{"compound": "Y2MnRh4P3", "space_group": "P-4m2, No. 115", "method": "r²SCAN", "elastic constant (C11) [GPa]": 246, "elastic constant (C12) [GPa]": 117, "elastic constant (C13) [GPa]": 140, "elastic constant (C33) [GPa]": 229, "elastic constant (C44) [GPa]": 69.0, "elastic constant (C66) [GPa]": 84.0}
{"compound": "NaZn2(HPO4)(PO4)", "space_group": "P-1, No. 2", "method": "r²SCAN", "elastic constant (C24) [GPa]": 6.0, "elastic constant (C25) [GPa]": 0.3, "elastic constant (C26) [GPa]": 10.9, "elastic constant (C34) [GPa]": -0.4, "elastic constant (C35) [GPa]": 0.0, "elastic constant (C36) [GPa]": 0.9}
{"compound": "ThWB4", "space_group": "Cmmm, No. 65", "method": "r²SCAN", "elastic constant (C44) [GPa]": 220, "elastic constant (C55) [GPa]": 225, "elastic constant (C66) [GPa]": 222}
{"compound": "NdBi2O4Br", "space_group": "P4/mmm", "method": "r²SCAN", "elastic constant (C11) [GPa]": 164, "elastic constant (C12) [GPa]": 82.1, "elastic constant (C13) [GPa]": 31.1, "elastic constant (C33) [GPa]": 79.9, "elastic constant (C44) [GPa]": 22.2, "elastic constant (C66) [GPa]": 77.5}
{"compound": "Y6SiSe3S2", "space_group": "C2/m, No. 12", "method": "r²SCAN", "elastic constant (C44) [GPa]": 68.4, "elastic constant (C55) [GPa]": 68.6, "elastic constant (C66) [GPa]": 52.3, "elastic constant (C15) [GPa]": -23.8, "elastic constant (C25) [GPa]": 23.5, "elastic constant (C35) [GPa]": 0.2}
{"compound": "NaClO4·2H2O", "space_group": "P-1", "method": "r2SCAN+rVV10", "elastic constant (C45) [GPa]": 1.2, "elastic constant (C46) [GPa]": -3.1, "elastic constant (C56) [GPa]": 0.5}
{"compound": "NbP2", "space_group": "C2/m", "method": "r²SCAN", "elastic constant (C11) [GPa]": 374, "elastic constant (C12) [GPa]": 56.8, "elastic constant (C13) [GPa]": 109, "elastic constant (C22) [GPa]": 274, "elastic constant (C23) [GPa]": 92.3, "elastic constant (C33) [GPa]": 293}
{"compound": "MgHfCoRh", "space_group": "F-43m, No. 216", "method": "r²SCAN", "elastic constant (C11) [GPa]": 208, "elastic constant (C12) [GPa]": 103, "elastic constant (C44) [GPa]": 75.0}
{"compound": "DyMn2O5", "space_group": "Pbam, No. 55", "method": "r2SCAN+U", "elastic constant (C11) [GPa]": 211, "elastic constant (C12) [GPa]": 113, "elastic constant (C13) [GPa]": 123, "elastic constant (C22) [GPa]": 374, "elastic constant (C23) [GPa]": 123, "elastic constant (C33) [GPa]": 372}
{"compound": "Sc2TaRu3", "space_group": "Cmmm, No. 65", "method": "r²SCAN", "elastic constant (C11) [GPa]": 325, "elastic constant (C12) [GPa]": 157, "elastic constant (C13) [GPa]": 98.9, "elastic constant (C22) [GPa]": 323, "elastic constant (C23) [GPa]": 101, "elastic constant (C33) [GPa]": 348}
{"compound": "Zr", "space_group": "Ibam", "method": "r²SCAN", "elastic constant (C11) [GPa]": 102, "elastic constant (C12) [GPa]": 86.7, "elastic constant (C13) [GPa]": 59.9, "elastic constant (C22) [GPa]": 127, "elastic constant (C23) [GPa]": 62.9, "elastic constant (C33) [GPa]": 170}
{"compound": "La5CSe4", "space_group": "I4, No. 79", "method": "r2SCAN+rVV10", "elastic constant (C11) [GPa]": 158, "elastic constant (C12) [GPa]": 45.5, "elastic constant (C13) [GPa]": 26.1, "elastic constant (C33) [GPa]": 165, "elastic constant (C44) [GPa]": 27.1, "elastic constant (C66) [GPa]": 43.7}